r2SCAN+rVV10 predicts that CuInS2 (copper indium sulfide) (space group Pna21) has a density of 4.81 g/cm³, an energy above competing phases of -28 meV/atom and a cohesive energy of 3.86 eV/atom. In experiments on CuInS2 (chalcopyrite, I-42d), the density is 4.75 g/cm³.